DFT results

crystal	symmetry	method	isochoric specific heat at 298 K [J/(g K)]
BaMnSi2S6	No. 15	DFT (r2SCAN)	0.493
Sr5Nb4O15	P-3c1	DFT (r2SCAN)	0.454
sulvanite-type copper tantalum selenide	-	DFT (r2SCAN)	0.275
HfFeRuGe	No. 216	DFT (r2SCAN)	0.227
lithium iodate	No. 173	DFT (r2SCAN)	0.527
AgAsSeO6	P312	DFT (r2SCAN)	0.445
LaOS	No. 64	DFT (r2SCAN)	0.351
NbP2S6	No. 1	r2SCAN+rVV10	0.546
SrGeO3	Pm-3m	DFT (r2SCAN)	0.475
C10H20CaN2O8S2	No. 2	r2SCAN+rVV10	1.04
Ho2SiO5	P21/c	DFT (r2SCAN)	0.329
AgCoS2	No. 166	DFT (r2SCAN)	0.376
Mg6NiO8	Fm-3m	r2SCAN+U	0.803
In2GeS	No. 122	r2SCAN+rVV10	0.281
MnB2S4O16	P21/c	r2SCAN+U	0.720
Bi2Ga2Al2O9	No. 55	DFT (r2SCAN)	0.365
NaGaSi2O6	No. 15	DFT (r2SCAN)	0.675
rubidium thiobarbiturate	No. 12	DFT (r2SCAN)	0.673
Sr2Bi2O2S3	No. 12	DFT (r2SCAN)	0.283
Ca5Ga6O14	Cmc21	DFT (r2SCAN)	0.571
KZnAs	No. 194	r2SCAN+rVV10	0.399
ZnMnGa4S8	No. 5	DFT (r2SCAN)	0.474
Ba2Sc2O5	Pbam	DFT (r2SCAN)	0.419
MnAl2TiO6	No. 146	r2SCAN+U	0.696